DFT results

We ran Boltzmann equation in PBEsol on Ba3Al3N5 [C2/c] (temperature: 300) and found that its mean width of the phonons, as a share of their frequency, at 300 K by the Boltzmann equation in PBEsol is 1.92 % and its share of the lattice thermal conductivity that is tunnelling between modes at 300 K by the Boltzmann equation in PBEsol is 25.29 %.